First-principles data

Crystal & Symmetry & Functional & Result \\
\hline
MgSr3Sb2O9 & P-3m1 & r2SCAN meta-GGA & conventional cell volume (15 atoms) 191.0 Å³; volume per atom 12.73 Å³ \\
Ba2SeCl2 & I4/mmm & r2SCAN+rVV10 & conventional cell volume 286.8 Å³; number of atoms in the cell 10; volume per atom 28.68 Å³ \\
lanthanum zinc oxide La2ZnO2 & I4/mmm & HSE06 hybrid DFT & conventional cell volume 220.9 Å³; number of formula units Z 2 \\
Pb2GeSi5 & P3m1 & r2SCAN-L & conventional cell volume 199.8 Å³; number of formula units Z 1 \\
uranium titanium carbide U2TiC2 & C2/m & r2SCAN meta-GGA & conventional cell volume (Z = 4) 272.6 Å³ \\
CuAl2-type NiTa2 & - & DFT (PBE) & conventional cell volume 188.9 Å³; number of formula units Z 4 \\
B1 beryllium oxide & - & DFT (PBEsol) & conventional cell volume (Z = 4) 47.16 Å³ \\
ZrBi3AgNa2S8 & C2/m & DFT (PBEsol) & conventional cell volume 704.7 Å³; number of atoms in the cell 30 \\
Ga2Mg2S3Te2 & P-3m1 & rev-vdW-DF2 & conventional cell volume 216.8 Å³; number of formula units Z 1; volume per atom 24.08 Å³ \\
mercury molybdenum telluride HgMo2Te4 & P-3m1 & HSE06+D3 & conventional cell volume 329.7 Å³; number of formula units Z 2 \\
Be3CdS2Te2 & Pm & AM05+U & conventional cell volume (Z = 1) 166.0 Å³; volume per atom 20.75 Å³ \\
barium indium antimonide BaIn6Sb2 & P4/mmm & r2SCAN meta-GGA & conventional cell volume 269.7 Å³; number of formula units Z 1 \\
Zr-Rh-Ga compound Zr3Rh3Ga & Cmcm & r2SCAN meta-GGA & conventional cell volume 503.4 Å³; number of atoms in the cell 28 \\
Mg2H2GeO5 & Imm2 & DFT (PBEsol) & conventional cell volume 492.6 Å³; number of formula units Z 4 \\
Li-Cu-Ag-Zn compound LiCu2Ag2Zn4 & Immm & HSE06 hybrid DFT & conventional cell volume 262.2 Å³; number of formula units Z 2 \\
MnP-type NiSi & Pnma & SevenNet-l3i5 (machine-learned potential) & conventional cell volume (Z = 4) 97.53 Å³ \\
KRbNaIrBr6 & Cm & PET-MAD-S 1.6 (machine-learned potential) & conventional cell volume 654.6 Å³; number of formula units Z 2 \\
InTe (indium monotelluride) & R3m & PBE+D3(BJ) & conventional cell volume (hexagonal axes, Z = 6) 422.1 Å³ \\
Ti2MnIr2PdIn2 & P-4m2 & PET-OMat-S (machine-learned potential) & conventional cell volume (8 atoms) 126.5 Å³ \\
tetragonal WSi2 & I4/mmm & DFT (PBE) & conventional cell volume (Z = 2) 81.74 Å³ \\
tin telluride Sn2Te3 & R-3m & DFT-LDA & conventional cell volume (hexagonal axes) 453.8 Å³; number of atoms in the cell 15; volume per atom 30.26 Å³ \\
CuCoSnSe4 & Imma & r2SCAN+rVV10 & conventional cell volume 576.5 Å³; number of atoms in the cell 28 \\
PdCs2ClBr3 & Amm2 & r2SCAN meta-GGA & conventional cell volume (14 atoms) 579.5 Å³ \\
dysprosium zinc sulfide Dy2ZnS4 & Pnma & r2SCAN+rVV10 & conventional cell volume (28 atoms) 661.6 Å³ \\